Calculated properties

Crystal, Space group, Functional, Result
TlBiTe2, R-3m, BEEF-vdW, conventional cell volume (hexagonal axes) 453.0 Å³; number of atoms in the cell 12; volume per atom 37.75 Å³
antifluorite Li2Se, Fm-3m, RPBE+D3, unit-cell volume 207.2 Å³; number of atoms in the cell 12
Sr2CdGeN, "P2_1/m, No. 11", HSE06, unit cell volume 251.5 Å³; number of formula units Z 2
ZrTaGe2, "R-3m, No. 166", r²SCAN, unit cell volume (hexagonal axes) 228.8 Å³; number of formula units Z 3
CaSiAs2S6, "P1, No. 1", r²SCAN, volume of the unit cell 2087 Å³; number of formula units Z 8
Y2Mo2O7 pyrochlore, -, PBEsol, conventional cell volume 1065 Å³; number of formula units Z 8; volume per atom 12.10 Å³
Ag2HgGeS2Se2, "Fmm2, No. 42", PBEsol, unit cell volume 770.4 Å³; number of atoms in the cell 32
Sr4OSe3, "P4/mmm, No. 123", r²SCAN+D3(BJ), unit-cell volume 219.8 Å³; number of atoms in the cell 8
Ca3Mg2Al4Si4P2, C2/m, r²SCAN, cell volume (30 atoms) 639.0 Å³
Cu3TeSe2, "Imm2, No. 44", r²SCAN, volume of the conventional unit cell 259.3 Å³; number of formula units Z 2
Ta2Te3, "C2/m, No. 12", r²SCAN+D3, cell volume V 525.2 Å³; number of formula units Z 4
Ni5Al6, "Immm, No. 71", r²SCAN+rVV10, volume of the unit cell (Z = 2) 273.6 Å³